r2SCAN meta-GGA predicts that Ca1 In4 La1 Pt2 [Amm2] has a modulus of the lanthanum nuclear quadrupole coupling e²Qq/h of 61.7 MHz and a highest-frequency La NQR line of 13.1 MHz.
r2SCAN meta-GGA gives Au1 Ca1 Ga1 In1 [C2/m] a modulus of the indium nuclear quadrupole coupling e²Qq/h of 114 MHz, a highest-frequency In NQR line of 18.9 MHz, an EFG V$_{zz}$ (Ga) of 3.25 ×10²¹ V/m², a quadrupole asymmetry parameter for gallium of 0.25, a modulus of the gallium nuclear quadrupole coupling e²Qq/h of 13.4 MHz and a highest-frequency Ga NQR line of 6.78 MHz.
r2SCAN meta-GGA predicts that CaZrGeO5 [P-1] has a modulus of the germanium nuclear quadrupole coupling e²Qq/h of 21.6 MHz and a highest-frequency Ge NQR line of 3.36 MHz.
r2SCAN meta-GGA predicts that Bi2 F11 Zr1 [Ibam] has a modulus of the zirconium nuclear quadrupole coupling e²Qq/h of 26.5 MHz and a highest-frequency Zr NQR line of 7.19 MHz.
r²SCAN+rVV10 gives C$_{30}$H$_{40}$N$_2$O$_2$S$_4$ [P-1] a modulus of the nitrogen nuclear quadrupole coupling e²Qq/h of 3.65 MHz and a highest-frequency N NQR line of 2.90 MHz.
r2SCAN meta-GGA gives Pr2Co2Al [C2/c] a modulus of the aluminum nuclear quadrupole coupling e²Qq/h of 4.82 MHz and a highest-frequency Al NQR line of 1.40 MHz.
r2SCAN meta-GGA predicts that B2 Ga1 Ni7 [I4/mmm] has a modulus of the boron nuclear quadrupole coupling e²Qq/h of 0.170 MHz and a highest-frequency B NQR line of 0.085 MHz.
r2SCAN meta-GGA gives Au2 Ga2 Mg2 Sr1 [R-3m] a modulus of the magnesium nuclear quadrupole coupling e²Qq/h of 1.13 MHz, a highest-frequency Mg NQR line of 0.339 MHz, an EFG V$_{zz}$ (Ga) of 11.5 ×10²¹ V/m², a quadrupole asymmetry parameter for gallium of 0.00, a modulus of the gallium nuclear quadrupole coupling e²Qq/h of 47.5 MHz and a highest-frequency Ga NQR line of 23.7 MHz.